Simulation summary

According to PBE0, the hydrogen-fluorine pair (Hᵢ–F_{O}) in hafnon (HfSiO₄) (remark: the host may rearrange around F_O–H_i(-2)) has a transition level above valence band (0/-2) of 6.73 eV. According to DFT (r2SCAN), the scandium-hafnium pair (Sc_{Al}–Hf_{Al}) in AlN has a transition level above valence band (+1/0) of 3.84 eV and a transition level above valence band (0/-1) of 4.59 eV. According to DFT (r2SCAN), the tungsten-magnesium pair (W_{Hf}–Mg_{Hf}) in HfZrO₄ [Pc] (chemically ordered alloy) (remark: some electrons of Mg_Hf–W_Hf(-5) may be the host's own; Mg_Hf–W_Hf(-5) may not be converged; some electrons of Mg_Hf–W_Hf(-6) may be the host's own; Mg_Hf–W_Hf(-6) may not be converged) has a transition level above valence band (-5/-6) of 4.77 eV. At the hybrid DFT (HSE06) level, fluorine at the tellurium position in Cd₃ZnTe₄ [P4̄3m] shows a transition level above valence band (+1/-1) of 1.30 eV and a transition level below conduction band (+1/-1) of 0.41 eV. According to DD-RSH-CAM, cerium at the gallium position in ZnInGaO₄ [R3m] (remark: further charges may be stable) has a transition level above valence band (+1/0) of 3.70 eV and a transition level below conduction band (+1/0) of 0.77 eV. According to PBE0, Mg on Hf's site next to Ta on Hf's site in HfO2 [Pca21] (remark: some electrons of Mg_Hf–Ta_Hf(-5) may be the host's own; Mg_Hf–Ta_Hf(-5) may not be converged; some electrons of Mg_Hf–Ta_Hf(-6) may be the host's own; Mg_Hf–Ta_Hf(-6) may not be converged) has a transition level above valence band (-5/-6) of 6.32 eV. According to hybrid DFT (HSE06), arsenic on the aluminum site in Al₈SbAs₇ [F4̄3m] (atomic position 16e: 0.13, 0.13, 0.13) has a transition level above valence band (+2/+1) of 0.55 eV, a transition level below conduction band (+2/+1) of 1.14 eV, a transition level above valence band (+1/0) of 0.94 eV and a transition level below conduction band (+1/0) of 0.76 eV. According to DD-RSH-CAM, zirconium at the lanthanum position in La₃AlO₆ [Cmc2₁] (crystallographic site 8b, atomic coordinates (0.19, 0.39, 0.04)) (remark: further charges may be stable) has a transition level above valence band (+1/-1) of 5.94 eV and a transition level below conduction band (+1/-1) of 1.22 eV. At the r2SCAN+rVV10 with HSE06 band edges level, N on Te's site in MgCdTeSe [R3m] shows a transition level above valence band (0/-1) of 0.11 eV and a transition level below conduction band (0/-1) of 1.72 eV. At the hybrid DFT (HSE06) level, V on In's site in In2O3 [Pbcn] (remark: further charges may be stable) shows a transition level above valence band (+2/+1) of 1.50 eV and a transition level below conduction band (+2/+1) of 0.97 eV. According to hybrid DFT (HSE06), a silver-site vacancy in Ag₂GaBS₄ [I4̄] (Wyckoff position 2c at (0, 0.5, 0.25)) has a transition level above valence band (0/-1) of 0.14 eV and a transition level below conduction band (0/-1) of 2.68 eV. According to hybrid DFT (HSE06), magnesium at the hafnium position in Al₂HfO₅ glass (avg. over sites) (remark: this method failed its lab check; a learned potential made the glass) has a transition level above valence band (0/-1) of 1.90 eV, a transition level below conduction band (0/-1) of 3.83 eV, a transition level above valence band (-1/-2) of 1.50 eV, a transition level below conduction band (-1/-2) of 4.23 eV, a transition level above valence band (0/-2) of 1.70 eV and a transition level below conduction band (0/-2) of 4.03 eV. At the DD-RSH-CAM level, a tellurium-site vacancy in tetradymite-type Bi₂TeSe₂ shows a transition level above valence band (+2/0) of 0.79 eV and a transition level below conduction band (+2/0) of 0.29 eV. At the r2SCAN+rVV10 with HSE06 band edges level, bismuth on the selenium site in Bi₂O₂Se [C2/c] (remark: further charges may be stable) shows a transition level above valence band (+3/+1) of 1.16 eV, a transition level below conduction band (+3/+1) of 0.45 eV, a transition level above valence band (+1/-1) of 1.23 eV and a transition level below conduction band (+1/-1) of 0.38 eV. At the hybrid DFT (HSE06) level, sulfur at the nitrogen position in Hf₃O₃N₂ [Cm] (Wyckoff site 2a, x = 0.62, y = 0, z = 0.69) shows a transition level above valence band (+1/-2) of 4.04 eV and a transition level below conduction band (+1/-2) of 0.39 eV. At the r2SCAN+rVV10 with HSE06 band edges level, Te vacancy in Cd4Te3Se [R3m] (site 3a at 0 0 0.94) shows a transition level above valence band (+2/0) of 0.61 eV and a transition level below conduction band (+2/0) of 0.59 eV.